With PET-OMAD-S (machine-learned potential), we obtain for the W-Sn compound W8Sn (I4/mmm) a cell volume (18 atoms) of 290.2 Å³ and a volume per atom of 16.12 Å³.
Calculations on the Co-Ag-Cu-Al compound Co2AgCuAl6 (P3m1) with r²SCAN yield a cell volume (Z = 1) of 146.2 Å³.
Calculations on barium hexafluorosilicate (BaSiF6) (R-3m) with TM yield a cell volume (hexagonal axes, Z = 3) of 307.6 Å³ and a volume per atom of 12.82 Å³.
With GGA-PBE, we obtain for Pd2Ge (P63/mmc) a cell volume of 91.94 Å³ and a number of atoms in the cell of 6.
Calculations on chalcopyrite AgInSe2 (I-42d) with AM05 yield a cell volume of 441.3 Å³ and a number of formula units Z of 4.
With PBE+D3(BJ), we obtain for Bi3SbTe6 (Cm) a cell volume of 662.1 Å³ and a number of atoms in the cell of 20.
With LDA, we obtain for Sb4Te3SeBr4 (P3m1) a cell volume of 367.2 Å³ and a number of atoms in the cell of 12.
Calculations on iridium silicide (Ir3Si2) (P-3m1) with r²SCAN yield a cell volume of 70.55 Å³ and a number of atoms in the cell of 5.
Calculations on potassium magnesium cadmium phosphide (KMg3CdP3) (Pmm2) with GGA-PBEsol yield a cell volume (Z = 1) of 187.0 Å³ and a volume per atom of 23.37 Å³.
Calculations on hafnium zirconium tantalum oxide (HfZrTaO6) (P3m1) with GGA-PBE yield a cell volume of 97.63 Å³ and a number of atoms in the cell of 9.
Calculations on manganese(II) chloride (MnCl2) (C2/m) with rev-vdW-DF2 yield a cell volume (6 atoms) of 132.8 Å³.
Calculations on Ga2NAs (F-43m) with GGA-PBEsol yield a cell volume (64 atoms) of 1087 Å³.
Calculations on scandium gallium indium nitride (Sc2Ga2InN5) (Immm) with GGA-PBEsol yield a cell volume of 216.8 Å³, a number of formula units Z of 2 and a volume per atom of 10.84 Å³.
Calculations on W2BS2 (P63/mmc) with r²SCAN yield a cell volume of 159.0 Å³, a number of atoms in the cell of 10 and a volume per atom of 15.90 Å³.
Calculations on calcium palladium silicide (Ca2Pd5Si3) (Ibam) with r²SCAN yield a cell volume (40 atoms) of 720.0 Å³.
Calculations on cesium potassium palladium germanide (CsKPdGe2) (P-6m2) with LDA yield a cell volume of 194.7 Å³ and a number of formula units Z of 1.